crystal; symmetry; case; functional; result; observed
monoclinic LiTl2US4; #10; -; r2SCAN; energy of formation -1.18 eV per atom; -
Mn2HfS4; P4122; -; r2SCAN; "energy above hull 20 meV/atom; cohesive energy 4.91 eV/atom; density 4.76 g/cm³; formation energy with spin-orbit coupling -1.392 eV/atom"; -
monoclinic Fe3(SO4)4·2H2O; #14; -; r2SCAN+U; energy of formation -1.51 eV per atom; -
Au2O(SeO3)2; Pba2; interstitial Au; r2SCAN+rVV10 with HSE06 band edges; "unpaired electrons (charge +2) 1; unpaired electrons (charge +1) 0.00; unpaired electrons (charge 0) 1"; -
tetragonal FrAgO; #139; -; HSE06; computed band gap 2.47 eV; -
Er3Fe2Ge3; Cmcm; -; r2SCAN; "field gradient Vzz (Fe) 4.22 ×10²¹ V/m²; field gradient's asymmetry (Fe) 0.42"; -
tetragonal BaHg2Tl2; #136; -; r2SCAN; "unscreened plasma energy of free electrons 2.78 eV; least unscreened plasma energy over polarisations 2.44 eV; lowest plasmon 8.69 eV; plasmonic quality −ε1/ε2 at 633 nm 0.32; sunlight absorbed by an opaque piece 36 %; daylight through a 10 nm film 20 %"; -
trigonal YFeSbO6; #149; -; r2SCAN+U; "effective density of valence states at 300 K 7.6e+19 per cm³; distance to the next valence band of its spin 0.68 eV; distance to the valence top of the other spin 0.59 eV"; -
tetragonal La4BiS7; #115; pressure: 4 GPa; HSE06; density of states within about 0.4 eV of the Fermi level 0.169 states/eV per atom; -
tetragonal AgCdFeF6; #102; -; r2SCAN+U shifted to the HSE06 gap; "refractive index at long wavelengths 1.61; electronic permittivity 2.58; refractive index at 589 nm 1.64; birefringence at long wavelengths 0.009; birefringence at 589 nm 0.005; Abbe number 18"; -
UAs2; P4/nmm; -; LDA; "lattice constant a 3.887 Å; lattice constant c 7.846 Å"; a = 3.95, c = 8.12 Å (Fe2As type, x-ray diffraction)
hexagonal YScCSe; #186; -; r2SCAN; "nearest neighbours (Sc–C) 2.43 Å; nearest neighbours (Y–C) 2.49 Å; nearest neighbours (Sc–Se) 2.78 Å"; -